DFT results

rhombohedral Cs2RbNi3H9 (R-3m, #166) by r2SCAN -> conventional cell volume (hexagonal axes) 586.6 Å³, number of formula units Z 3
triclinic Zr6PdN (P-1, #2) by r2SCAN -> conventional cell volume 157.6 Å³, number of atoms in the cell 8
hexagonal NaCdAs (P6_3mc, #186) by r2SCAN -> conventional cell volume (6 atoms) 132.8 Å³
monoclinic Hf2Ru3Ni4 (C2/m, #12) by PET-OMat-S (machine-learned potential) -> conventional cell volume (Z = 2) 257.2 Å³